Computed values

* ordered Cd₀.₅Zn₀.₅F₂ [Cmmm]: PET-OMAD-S+D3(BJ) (machine-learned potential) volume of the conventional unit cell (12 atoms) 158.8 Å³
* TiGe7O16 [Cmmm]: r2SCAN volume of the conventional unit cell 453.6 Å³, number of atoms in the cell 48
* Bi₃I₃S₂Se [P31m]: r²SCAN+D4 volume of the conventional unit cell (9 atoms) 305.2 Å³
* BaMn8O16 [P2/c]: r²SCAN+U volume of the conventional unit cell (50 atoms) 560.5 Å³
* GeLa₂Mn₂O₉ [C2/m]: PBE+U volume of the conventional unit cell (56 atoms) 705.0 Å³
* CoSnZn₂ [P4₂/mnm]: r²SCAN+rVV10 volume of the conventional unit cell 267.2 Å³, number of atoms in the cell 16, volume per atom 16.70 Å³
* BaCo2In6Ga3 [P6/mmm]: r2SCAN volume of the conventional unit cell 252.2 Å³, number of formula units Z 1, volume per atom 21.02 Å³
* K₂S₄SrZn₂ [C2/m]: PET-MAD-S 1.6 (machine-learned potential) volume of the conventional unit cell (18 atoms) 465.1 Å³